DFT results

| crystal | space group | system | method | remark | result |
|---|---|---|---|---|---|
| Ti₂IrRh₉ | P4/mmm | neutral titanium-on-iridium antisite (TiIr), 48 atoms/cell | r2SCAN | - | DOS near EF (about ±0.4 eV) 0.803 states/eV per atom |
| Cu₆Sn | R3̄m | - | r2SCAN | - | atomic volume 13.0 A^3/atom |
| MgBeTe₂ | Pna2₁ | - | HSE06 | - | atomic volume 27.6 A^3/atom |
| MnV₂TeO₇ | P1̄ | - | r²SCAN+U | - | absolute value of the spin moment μS at the Mn site (SOC included) 4.11 μ_B; absolute value of the spin moment μS at the V site (SOC included) 0.81 μ_B; total spin moment M_spin with spin–orbit coupling (SOC) 7.00 μB per formula unit |
| YRuO3 | Pnma | (100) surface, 5.8 Å film | HSE06 | - | largest local magnetic moment (spin contribution) 0.666 μ_B |
| Y₃PdIn₃Ge₂ | P6̄2m | - | r2SCAN | - | worst-axis ρ0λ 25.8 ×10⁻¹⁶ Ω m² |
| TmScCr4Si4 | P4/mmm | double counting: fixed, bands: pbesol, kelvin: 600 | PBEsol+DMFT at 600 K with a fixed double counting | 4f levels left out | magnetic-ion contribution to the states at the poorer edge of the DMFT gap (0 if there is no gap or a wide band sets it) 0.00 % |
| MgCr2Te4 | Fd-3m | - | r²SCAN+rVV10 | - | EFG asymmetry parameter η at the Te site 0.00 |